- CrNaSe2 (R-3m): r2SCAN meta-GGA field gradient Vzz (Na) -0.32 ×10²¹ V/m², field gradient's asymmetry (Na) 0.00, quadrupole coupling size (Na) 0.810 MHz, highest NQR line (Na) 0.405 MHz, field gradient Vzz (Cr) 0.86 ×10²¹ V/m², field gradient's asymmetry (Cr) 0.00
- Pb2CdSeTe2 (P-3m1): r2SCAN meta-GGA lattice constant a 4.434 Å, lattice constant c 10.82 Å
- CoK2CsO2 (I4/mmm): r2SCAN meta-GGA largest spin moment within a sphere 1.68 μB
- amorphous Ni50W50: r2SCAN meta-GGA (remark: a learned potential made the glass) density 15.1 g/cm³
- Rb2CoPu3O12 (P-1): r²SCAN+U electrons per atom (filled shells, Rb 4p) 6.0, band centre from the valence band top (filled shells, Rb 4p) -9.17 eV, electrons per atom (filled shells, Co 3d) 6.7, band centre from the valence band top (filled shells, Co 3d) -4.71 eV, electrons per atom (filled shells, Pu 6d) 1.5, band centre from the valence band top (filled shells, Pu 6d) -3.73 eV
- Gd3GaO (P-4m2): HSE06 hybrid DFT formation energy -1.37 eV per atom
- RbC2O2 (C2/m): r2SCAN meta-GGA elastic constant (C11) 28.9 GPa, elastic constant (C12) 10.4 GPa, elastic constant (C13) 19.1 GPa, elastic constant (C22) 61.3 GPa, elastic constant (C23) 26.3 GPa, elastic constant (C33) 31.8 GPa
- 1T-HfS2 (P-3m1): r²SCAN+rVV10 compliances at 0 K (S11 + S12) 5.69 1/TPa, compliances at 0 K (S13) -1.28 1/TPa, compliances at 0 K (S33) 29.0 1/TPa